Calculated properties

| compound | symmetry | theory | result |
|---|---|---|---|
| ScAsS | P4/nmm | r2SCAN meta-GGA | cell volume V 109.1 Å³; number of atoms in the cell 6 |
| SmTiO2S | P4/mmm | MACE-MPA-0 (machine-learned potential) | cell volume V (5 atoms) 74.21 Å³ |
| PtZnSn | F-43m | r2SCAN meta-GGA | cell volume V 234.2 Å³; number of atoms in the cell 12; volume per atom 19.52 Å³ |
| NaHoO2 | R-3m | r2SCAN meta-GGA | cell volume V (hexagonal axes) 162.4 Å³; number of formula units Z 3 |
| CdZnS2 | P3m1 | WC | cell volume V 87.36 Å³; number of atoms in the cell 4; volume per atom 21.84 Å³ |
| Ba2Fe3IrAs4 | P4/nmm | r2SCAN meta-GGA | cell volume V 430.6 Å³; number of atoms in the cell 20 |
| Y3SnSb4 | Pm-3m | DFT (PBEsol) | cell volume V (Z = 1) 232.3 Å³; volume per atom 29.03 Å³ |
| SrMg2Bi2 | I4/mmm | HSE06 hybrid DFT | cell volume V 309.9 Å³; number of formula units Z 2 |
| Co5Ni4Cu2Ag | Cm | EAM (force field) | cell volume V 283.1 Å³; number of formula units Z 2 |
| In5Ga3P8 | C2/m | DFT (PBEsol) | cell volume V (32 atoms) 603.4 Å³ |
| CsNb16V9Cr12Si6Te2 | P-6m2 | r2SCAN meta-GGA | cell volume V 738.8 Å³; number of atoms in the cell 46 |
| KSb | P21/c | DFT (PBEsol) | cell volume V 597.8 Å³; number of atoms in the cell 16 |